Compound, Symmetry, System, Method, Result
NiTa2Se5, Cmcm, -, r²SCAN+rVV10, E_f -0.83 eV atom⁻¹
AlBN2, Pm, +1.8% shear strain between [010] and [100], HSE06@PBE, calculated band gap 2.77 eV
Ba3NbN3, P63/m, -, r²SCAN+rVV10, mean atomic volume 24.2 A^3/atom
Cs3PO3S, P21/m, -, r2SCAN, calculated smallest direct gap 3.68 eV